orthorhombic calcium ruthenium nitride (Ca₂RuN₃) [Cmce] / r2SCAN meta-GGA / 4d orbital population per Ru atom (occupied states) 6.1 / barycentre of the filled part of the Ru 4d band referenced to the Fermi energy -5.04 eV / 2p orbital population per N atom (occupied states) 4.3 / barycentre of the filled part of the N 2p band referenced to the Fermi energy -4.09 eV
tetragonal GdPoCl [P4/nmm] / r2SCAN+rVV10 / EFG Vzz (Gd) -1.69 ×10²¹ V/m² / EFG asymmetry parameter η at the Gd site 0.02 / Gd quadrupolar coupling magnitude 52.0 MHz / frequency of the uppermost Gd NQR line 26.0 MHz / EFG Vzz (Po) -15.9 ×10²¹ V/m² / EFG asymmetry parameter η at the Po site 0.01
monoclinic lithium plutonium selenide (Li₂PuSe₃) [C2/m] / r2SCAN meta-GGA / splitting between the top valence band and the next same-spin band 0.06 eV
orthorhombic Ca₂Sn (100)/SiO₂ (001) [I4̄2d] / r2SCAN+rVV10 / shortest film–substrate distance 2.23 Å